First-principles data

At the r²SCAN level, Li2Pd2ScSn2Y (space group P-4m2) shows a density of states effective mass for electrons of 1.1 m_e, an effective density of states at the conduction band edge at 300 K of 3e+19 per cm³, an energy separation to the next conduction band of 0.00 eV, a hole eff. mass of 0.31 m_e, a m*_DOS,h of 1.5 m_e and an effective density of states in the valence band at 300 K of 4.6e+19 per cm³.
At the r²SCAN level, BaSrZn4 (space group Immm) shows a ΔE_f of -0.22 eV per atom.
According to HSE, a substitutional Li impurity at the Zn site paired with a missing Ga atom (Li_Zn–V_Ga) in GaInO4Zn (space group P2/m) (ordered alloy) (remark: Li_Zn–v_Ga(-4) can rearrange into a lower defect; Li_Zn–v_Ga(-4) may not be converged; Li_Zn–v_Ga can rearrange into a lower defect) has a net magnetic moment of the defect with charge -4 of 0 μB.
At the r2SCAN with spin–orbit coupling level, Be2CsF6Na (space group C2/c) shows a valence-band spin splitting of 0.00 meV, a valence-band linear Rashba/Dresselhaus spin-splitting coefficient of 0.00 eV Å, a conduction-electron spin splitting of 0.00 meV and a spin-splitting strength α in the conduction band of 0.00 eV Å.